DFT results

Crystal	Symmetry	Method	Energy above hull [meV/atom]	Cohesive energy [eV/atom]	States at Fermi level [per eV per atom]	Unenhanced Sommerfeld coefficient [mJ/(mol K²)]	Density [g/cm³]
Co3 Cu1 Pd2 Se8	R3m, #160	r²SCAN	16	3.67	0.49	16.1	6.93